Simulation summary

r2SCAN+rVV10 gives NaCl-type NaI(100) covered by face-centered cubic Rh(111) (remark: this method failed a lab check: work of separation) a work of separation of 0.754 J/m². r2SCAN+rVV10 predicts that the TiSi2(111) (C54 structure)–In(101) interface has a work of separation of 1.20 J/m², a work of adhesion (at most twice the metal's surface energy) of 1.03 J/m², a contact angle of 0 degrees and a spacing of 1.87 Å. r2SCAN+rVV10 gives P21/c XeF3(10-1) on Fm-3m BaF2(111) a work of separation of 0.213 J/m², a shortest distance across of 2.64 Å and an interface dipole of 0.126 eV. r2SCAN+rVV10 gives chalcopyrite MgGeAs2(101) covered by monoclinic Ta2O5(110) a work of separation of 1.28 J/m², a shortest distance across of 1.97 Å and an interface dipole of -0.729 eV. r2SCAN+rVV10 gives rhombohedral Sb(0001) covered by orthorhombic TiGe2(010) a work of separation of 0.88 J/m², a shortest distance across of 2.78 Å and a contact potential of 0.40 eV. r2SCAN+rVV10 gives orthorhombic AlGaN2(010) [wurtzite (10-10)] covered by tetragonal SnO2(110) a work of separation of 1.35 J/m², a shortest distance across of 1.84 Å and an interface dipole of 1.02 eV. r2SCAN+rVV10 gives P41212 Ti5Si4(001) on I4/mmm TaNi2(001) a work of separation of 4.18 J/m², a shortest distance across of 2.15 Å and a contact potential of -0.79 eV. r2SCAN+rVV10 predicts that tetragonal Sr2TiO4(001) covered by cubic LiBr(100) has a work of separation of 0.916 J/m², a shortest distance across of 2.01 Å and an interface dipole of 3.36 eV. r2SCAN+rVV10 predicts that cubic Si(100) covered by tetragonal Ba2OTe(001) has a work of separation of 0.712 J/m², a shortest distance across of 2.70 Å and an interface dipole of -2.17 eV. r2SCAN+rVV10 gives Tl(0001) on TiO2-ended SrTiO3(001) (cubic perovskite structure) (remark: this method failed a lab check: a work of adhesion's change between two substrates) a work of separation of 0.68 J/m², a work of adhesion (at most twice the metal's surface energy) of 0.68 J/m² and a contact angle of 64 degrees. r2SCAN+rVV10 gives rhombohedral RbHoSe2(0001) covered by hexagonal Ta2AlC(0001) (remark: this method failed a lab check: work of separation) a work of separation of 0.388 J/m². r2SCAN+rVV10 gives orthorhombic V2B3(010) covered by orthorhombic VB(010) a work of separation of 8.47 J/m², a shortest distance across of 2.30 Å and a contact potential of -0.172 eV.